We ran r2SCAN+rVV10 on K2CrBr4 (space group C2/m) and found that its volume of the unit cell (Z = 2) is 507.2 Å³ and its volume per atom is 36.23 Å³. We ran DFT-r2SCAN on ThIrSi3 (space group I4mm) and found that its volume of the unit cell (Z = 2) is 177.1 Å³ and its volume per atom is 17.71 Å³. We ran DFT-PBEsol on CrRh2Sn (space group I4/mmm) and found that its volume of the unit cell is 117.8 Å³ and its number of formula units Z is 2. We ran DFT-PBEsol on Cs2NpCl6 (space group Fm-3m) and found that its volume of the unit cell (36 atoms) is 1167 Å³. When Ti6IrAu (space group Pm-3) is calculated with DFT-r2SCAN, the volume of the unit cell is 128.8 Å³ and the number of atoms in the cell is 8. We ran DFT-r2SCAN on Ca3LaGa4 (space group P4/mmm) and found that its volume of the unit cell (8 atoms) is 200.2 Å³. We ran r2SCAN+U on Rh2O3(II)-type Fe2O3 (space group Pbcn) and found that its volume of the unit cell (20 atoms) is 197.2 Å³ and its volume per atom is 9.860 Å³. We ran DFT (LDA) on Li6CdCl8 (space group Fm-3m) and found that its volume of the unit cell is 1022 Å³, its number of atoms in the cell is 60 and its volume per atom is 17.04 Å³. We ran r2SCAN+D4 on Ta4C3S2 (space group P-3m1) and found that its volume of the unit cell (Z = 1) is 123.2 Å³ and its volume per atom is 13.69 Å³. We ran DFT-PBE on AuGaS2 (space group C222) and found that its volume of the unit cell (24 atoms) is 524.2 Å³ and its volume per atom is 21.84 Å³. We ran B3LYP on NaBaHgBi (space group F-43m) and found that its volume of the unit cell (16 atoms) is 574.2 Å³ and its volume per atom is 35.89 Å³. We ran DFT-r2SCAN on Mo3O7F2 (space group C2) and found that its volume of the unit cell (24 atoms) is 336.5 Å³. When Ta2VN3 (space group Pmn21) is calculated with DFT-PBE, the volume of the unit cell (Z = 2) is 123.1 Å³. When InC (space group Fm-3m) is calculated with DFT-PBEsol, the volume of the unit cell is 107.7 Å³, the number of atoms in the cell is 8 and the volume per atom is 13.47 Å³. When IrTeCl (space group P3m1) is calculated with DFT (LDA), the volume of the unit cell is 66.29 Å³ and the number of formula units Z is 1. When Gd5Ni2Al2 (space group Pbam) is calculated with PBE+U, the volume of the unit cell is 424.6 Å³ and the number of atoms in the cell is 18.